Computed values

Compound	Symmetry	Method	Remark	Total spin moment [μB/formula unit]
MgCdZn₂Se₄ (magnesium cadmium zinc selenide)	I4̄	r2SCAN+rVV10	-	0.00
Ca2TaO4	Pbca	r2SCAN meta-GGA	the magnetic order is undecided	0.00
Ti₄FeS₈ (titanium iron sulfide)	F4̄3m	DFT (PBEsol)	another spin order may be lower	2.60
intermetallic AlSn₂Bi	R3m	r2SCAN+rVV10	-	0.00
I-copper tungsten selenide	-	r2SCAN+rVV10	-	0.00
Ca₂TeS	R3̄m	r2SCAN+rVV10	-	0.00
LiPa₃O₈ (lithium protactinium oxide)	I4/mmm	B3LYP	-	0.00
LiSnN (lithium tin nitride)	P6₃mc	optB86b-vdW	-	0.00